Computed values

## CsBa2PuO6 (space group P21/c, monoclinic)
r²SCAN+U results
total magnetic moment: 1.0 μB/formula unit

## BaCaRuGaO6 (space group F-43m, cubic)
DFT-r2SCAN results
remark: not the ground state
net moment m per formula unit: 3.0 μ_B

## KHoW2O8 (space group C2/c)
DFT-HSE06 results
remark: 4f moments left out
magnetic moment: 0.00 μB per formula unit

## CuBe (space group R-3m)
DFT-PBEsol results
magnetic moment: 0.00 μB per formula unit

## spinel HgIn2S4
DFT-r2SCAN results
total magnetic moment: 0.00 μB/formula unit

## Na4SrAs2 (space group R-3m, rhombohedral)
r²SCAN+rVV10 results
magnetic moment: 0.00 μB/formula unit

## Rh3Al (space group I4/mmm, tetragonal)
DFT-r2SCAN results
net moment: 0.00 μB/formula unit

## MoVSe2Te2 (space group Pm, monoclinic)
r²SCAN+rVV10 results
remark: another spin order may be lower
total magnetic moment: 0.85 μB per formula unit

## SrAu2Ge2 (space group P4/nmm, tetragonal)
DFT-r2SCAN results
magnetic moment per formula unit: 0.00 μB

## KFeS2 (space group C2/c, monoclinic)
r²SCAN+rVV10 results
magnetic moment: 0.00 μB/formula unit

## Ba2OTe (space group P4/nmm, tetragonal)
r²SCAN+rVV10 results
magnetic moment per formula unit: 0.00 μB

## MgIn3 (space group R-3m)
DFT-PBE results
magnetic moment: 0.00 μB/formula unit